Computed values

Calculations on Fe3Rh in Fm-3m with r2SCAN yield a magnetic moment of 9.58 μB per formula unit.